formula  symmetry  functional  lowest optical phonon frequency at Γ (imaginary shown as negative) [cm^-1]  coefficient of linear expansion at 300 K averaged over the three principal axes [10⁻⁶/K]  heat-capacity-weighted average of the mode Grüneisen parameters at 300 K  constant-pressure heat capacity (Cp) at 300 K [J/(mol K)]  S_298.15 [J/(mol K)]
RbO  Immm  PET-OMAD-S (machine-learned potential)  90.92  27.78  1.350  46.44  72.06